Within r2SCAN+D3(BJ), a neutral vacancy on the platinum sublattice (V$_{\mathrm{Pt}}$) (site 1 of 5) in ordered PtSe$_{1.6}$Te$_{0.4}$ (P3m1, No. 156) (45-atom cell, chemical potentials of the pure elements) is found to have a formation energy of 3.0 eV.